| compound | space group | expt. | theory | remark | result |
|---|---|---|---|---|---|
| Zr2TaRh | P4/mmm | - | PBEsol+DMFT | - | Sommerfeld parameter γ 8.284 mJ/(mol K²) |
| Mg5 Zn4 | #193 | - | r2SCAN | - | ΔE_hull 85 meV/atom; cohesion energy 1.63 eV atom⁻¹; electronic density of states at the Fermi level N(EF) 0.33 per eV per atom; bare Sommerfeld coefficient 6.93 mJ/(mol K²); crystal density 3.87 g/cm^3 |
| Ir4CoAl5 | P4/mmm | - | PBEsol+DMFT | - | Sommerfeld parameter γ 7.28 mJ/(mol K²) |
| silicon (Si) | #206 | density 2.559 g/cm³ (Si-III (gamma), cubic, metastable, after pressure release); Si (Fd-3m): cohesive energy 4.68 eV per atom (sublimation energy), Sommerfeld coefficient 0.02102 mJ/(mol K²) (inhomogeneous doped ingot, impurity content unknown, before irradiation, low-temperature calorimetry) | r2SCAN | - | ΔE_hull 186 meV/atom; cohesion energy 4.48 eV atom⁻¹; electronic density of states at the Fermi level N(EF) 0.04 per eV per atom; bare Sommerfeld coefficient 0.09 mJ/(mol K²); crystal density 2.54 g/cm^3 |
| O1 Sc5 | #15 | - | r2SCAN | - | ΔE_hull 92 meV/atom; cohesion energy 4.81 eV atom⁻¹; electronic density of states at the Fermi level N(EF) 0.85 per eV per atom; bare Sommerfeld coefficient 11.94 mJ/(mol K²); crystal density 3.27 g/cm^3 |
| amorphous Al34.8Si4.3O60.9 | - | - | r2SCAN+rVV10 | a learned potential made the glass | vibrational entropy at 300 K 1.56 k_B per atom; phonon zero-point energy 93.1 meV/atom |
| Al1 Pt5 | #65 | - | r2SCAN | - | ΔE_hull 6 meV/atom; cohesion energy 5.82 eV atom⁻¹; electronic density of states at the Fermi level N(EF) 0.86 per eV per atom; bare Sommerfeld coefficient 12.24 mJ/(mol K²); crystal density 18.58 g/cm^3; formation energy per atom including spin-orbit coupling -0.471 eV atom⁻¹ |
| Bi2 Ca1 O6 Rh1 | #14 | - | r2SCAN | - | ΔE_hull 40 meV/atom; cohesion energy 4.48 eV atom⁻¹; electronic density of states at the Fermi level N(EF) 0.24 per eV per atom; bare Sommerfeld coefficient 5.5 mJ/(mol K²); crystal density 7.96 g/cm^3; formation energy per atom including spin-orbit coupling -1.483 eV atom⁻¹ |
| Pt2 Rh1 Sc8 | #12 | - | r2SCAN | - | ΔE_hull 3 meV/atom; cohesion energy 5.23 eV atom⁻¹; electronic density of states at the Fermi level N(EF) 0.82 per eV per atom; bare Sommerfeld coefficient 21.2 mJ/(mol K²); crystal density 6.27 g/cm^3; formation energy per atom including spin-orbit coupling -0.775 eV atom⁻¹ |
| C3 Nb4 Sb3 Zr2 | #15 | - | r2SCAN | - | ΔE_hull 59 meV/atom; cohesion energy 6.27 eV atom⁻¹; electronic density of states at the Fermi level N(EF) 0.34 per eV per atom; bare Sommerfeld coefficient 9.5 mJ/(mol K²); crystal density 7.95 g/cm^3; formation energy per atom including spin-orbit coupling -0.637 eV atom⁻¹ |
| sodium zinc antimonide (NaZnSb) | #61 | - | r2SCAN, harmonic | - | high-to-low edge ratio of the lowest-lying vibrational band gap at the r2SCAN level (1 if no gap opens) 1.12; E_ZPE (r2SCAN) 23.6 meV/atom; entropy of lattice vibrations at 298 K at the r2SCAN level 118.8 J/(mol K) |
| Mg2 Ta1 Ti1 | #123 | - | PBEsol+DMFT | - | Sommerfeld parameter γ 17.708 mJ/(mol K²) |
| Co3 P2 Sm1 | #59 | - | r2SCAN | - | ΔE_hull 16 meV/atom; electronic density of states at the Fermi level N(EF) 0.48 per eV per atom; bare Sommerfeld coefficient 6.78 mJ/(mol K²); crystal density 8.08 g/cm^3; total moment (4f moments not included) 1.25 μB per formula unit |
| amorphous Si–Ca–O–N (21.8 at.% Si, 21 at.% Ca, 42.3 at.% O and 14.9 at.% N) | - | - | r2SCAN+rVV10 | a learned potential made the glass | vibrational entropy at 300 K 2.00 k_B per atom; phonon zero-point energy 85.9 meV/atom |
| Cu3 Pd12 Zn1 | #123 | - | r2SCAN | - | ΔE_hull 14 meV/atom; cohesion energy 4.03 eV atom⁻¹; electronic density of states at the Fermi level N(EF) 0.98 per eV per atom; bare Sommerfeld coefficient 37.1 mJ/(mol K²); crystal density 11.19 g/cm^3 |
| vacancy-ordered double perovskite Cs2TeBr6 | Fm-3m | - | r2SCAN+rVV10 | - | S_vib at 50 K 115.2 J/(mol K); S_vib at 100 K 234.0 J/(mol K); S_vib at 200 K 377.1 J/(mol K); S_vib at 298 K 463.5 J/(mol K); S_vib at 600 K 619.2 J/(mol K); S_vib at 1000 K 733.5 J/(mol K) |